- Cs2Zn10P3I13 (space group Cm): r2SCAN+rVV10 volume of the unit cell (56 atoms) 1847 Å³